Simulation summary

cubic Ga5Cu3P2Se6 [I-43m, No. 217], light: 638, lifetime: 1, gap: HSE06, bands: semilocal by AMSET (on r²SCAN's bands) => μn in the cell 725.1 cm2/V·s, hole drift mobility in the PV cell 83.1 cm2/V·s
orthorhombic MnSrS2 [Pnma, No. 62], (101)-oriented surface by r²SCAN+rVV10 => γ_surf 0.65 J/m2
TiCu3 [P63/mmc] by r²SCAN => V/N 12.7 Å^3/atom
Ba2ZnSbSe5 [Cmc21] by r²SCAN+rVV10 => barium 5d density of states at the Fermi energy per eV per barium atom 0.098, zinc 3d density of states at the Fermi energy per eV per zinc atom 0.013, antimony 5s density of states at the Fermi energy per eV per antimony atom 0.56, antimony 5p density of states at the Fermi energy per eV per antimony atom 0.042, selenium 4p density of states at the Fermi energy per eV per selenium atom 0.46
trigonal YLiSe2 [P-3m1, No. 164] by r²SCAN => conduction-band effective mass 0.57 m0
orthorhombic CuLuSrS3 [Cmcm, No. 63] by r²SCAN + spin-orbit coupling => intrinsic σ/τ along the a axis at 900 K 0.00073 ×10¹⁸ per Ω m s, σb/τ (undoped, 900 K) 0.00029 ×10¹⁸ per Ω m s, c-axis electrical conductivity per relaxation time σ/τ of the undoped material at 900 K 0.00032 ×10¹⁸ per Ω m s
tetragonal Fr2AsCl5 [I4mm, No. 107], neutral vacant chlorine site (VCl) (site 1 of 2), 32-atom supercell by GGA-PBEsol => net spin magnetic moment per cell 1 Bohr magnetons, max. atomic spin moment ms 0.454 Bohr magnetons
monoclinic Al8ZnRh2 [C2/m, No. 12] by r²SCAN => 11 component of the elastic stiffness tensor in Voigt notation 226 GPa, 12 component of the elastic stiffness tensor in Voigt notation 82.8 GPa, 13 component of the elastic stiffness tensor in Voigt notation 83.2 GPa, 22 component of the elastic stiffness tensor in Voigt notation 171 GPa, 23 component of the elastic stiffness tensor in Voigt notation 80.2 GPa, 33 component of the elastic stiffness tensor in Voigt notation 236 GPa
CrAlMgO4 spinel [Imma, No. 74] by r²SCAN+U => 44 component of the elastic stiffness tensor in Voigt notation 127 GPa, 55 component of the elastic stiffness tensor in Voigt notation 132 GPa, 66 component of the elastic stiffness tensor in Voigt notation 57.3 GPa
NiSi2(110)–1L-MoS2 interface by r²SCAN+rVV10 => work of separation without relaxation 0.373 J/m2, interfacial separation d_int 3.25 angstrom, work function Φ of the contact 4.94 eV, change in vacuum level upon adsorption of the 2D material -0.00199 eV
monoclinic U2LiNa3Te6 [C2/m, No. 12] by r²SCAN+rVV10 => distance between the nearest uranium and tellurium atoms 3.05 angstrom, distance between the nearest lithium and tellurium atoms 3.10 angstrom, distance between the nearest sodium and tellurium atoms 3.17 angstrom
Ag2BiO3 [Pnn2], electrons by HSE06 + spin-orbit coupling => thermoelectric power at room temperature and a carrier density of 1e+18 cm⁻³ -649 μV/K, thermoelectric power at room temperature and a carrier density of 1e+19 cm⁻³ -451 μV/K, thermoelectric power at room temperature and a carrier density of 1e+20 cm⁻³ -254 μV/K, thermoelectric power at room temperature and a carrier density of 1e+21 cm⁻³ -74 μV/K